1. SrEu4Mg (P4/mmm, no. 123): MACE-MPA-0 (machine-learned potential) cell volume V (6 atoms) 252.1 Å³